compound	symmetry	theory	absorption of a small sphere in water (400 to 700 nm) [μm²/μm³]	absorption of a small sphere in water (700 to 1350 nm) [μm²/μm³]
InAgCa2	Fm-3m	r2SCAN meta-GGA	31	8.4
MgZn2-type Ru2Sc	-	r2SCAN meta-GGA	9.8	3.0